According to r2SCAN+rVV10, CdSnSb2 [I-42d] has a quadrupole coupling size (Sb) of 324 MHz and a highest NQR line (Sb) of 90.3 MHz.
At the PET-OMat-S (machine-learned potential) level, SnPb4S3Se2 [I4/mmm, no. 139] shows a shear modulus (Hill average) of 24.04 GPa, a Young's modulus (Hill average) of 61.83 GPa, an elastic constant C11 of 79.10 GPa, an elastic constant C12 of 51.02 GPa, an elastic constant C13 of 13.96 GPa and an elastic constant C33 of 116.8 GPa.
At the DFT (r2SCAN) level, Ti7GaN2 [Fm-3m, no. 225] shows an interband ε2 (3 eV) of 16 and an interband ε2 (5 eV) of 9.1.
At the DFT (r2SCAN) level, ErFe4Al9Si6 [P42/nmc, no. 137] shows an electrons per atom (filled shells, Er 5d) of 2.5, a band centre from the Fermi level (filled shells, Er 5d) of -3.30 eV, an electrons per atom (filled shells, Fe 3d) of 7.2, a band centre from the Fermi level (filled shells, Fe 3d) of -1.75 eV, an electrons per atom (filled shells, Al 3p) of 2.1 and a band centre from the Fermi level (filled shells, Al 3p) of -4.42 eV.
According to r2SCAN+U, Mn2O(PO4)2 [Pnma, no. 62] has a volume of 12.0 Å³/atom.
At the DFT (r2SCAN) level, Pd3Cu2Ag [P4/mmm] shows a reflectance (450 nm) of 53 %, a reflectance (550 nm) of 60 %, a reflectance (633 nm) of 61 % and a reflectance (650 nm) of 62 %.
At the a search for surface states (r2SCAN+rVV10) level, Be2Sn2As3P [C2] (remark: may differ on a face or cut of like energy) shows a computed semilocal surface band gap of 0.49 eV.
According to DFT (r2SCAN), La2MnZnC [P4/mmm, no. 123] has a resistivity times mean free path along worst axis of 37.0 ×10⁻¹⁶ Ω m².
According to DFT (r2SCAN), Ca2Zn2P3 [C2/m] has a volume of 19.8 Å³/atom.
At the AK13 level, CsCuCdSe2 [Cmme] shows a hole mass (harmonic mean over directions) of 1.795 m_e.
At the DFT (r2SCAN) level, NiRh2Pt6 [C2/m, no. 12] shows a states at the Fermi level per eV per atom of its element (Ni 3d) of 1.09, a states at the Fermi level per eV per atom of its element (Rh 4d) of 1.43 and a states at the Fermi level per eV per atom of its element (Pt 5d) of 0.98.
According to GLLB-SC, chalcopyrite-type CuPN2 (+0.8% isotropic strain within the (100) plane) (remark: doubtful) has a hole mass (harmonic mean over directions) of 1.635 m_e.
At the hybrid DFT (HSE06) level, a (11-20) slab of Y2CuAl3 [P3m1, no. 156] (6.6 Å thick film) shows a density of states within about 0.2 eV of the Fermi level of 0.528 states/eV per atom.
According to r2SCAN+U, CaCrB3O7 [Cmme, no. 67] (for T = 600 K) has a median free path (heat carriers) of 4.9 nm, a median speed (heat carriers) of 4.4 km/s and a median lifetime (heat carriers) of 1.5 ps.
According to hybrid DFT (HSE06), the (Be(Si)–S(C)) defect complex in 4H-carborundum has a binding energy (positive if they attract) (Be_Si(-1) + S_C(+2) → Be_Si–S_C(+1)) of 2.17 eV and a binding energy (positive if they attract) (Be_Si(-2) + S_C(+2) → Be_Si–S_C(0)) of 3.29 eV.
At the r2SCAN+rVV10 level, BiMnSe2I [C2/m, no. 12] shows an elastic constant (C46) of 6.5 GPa.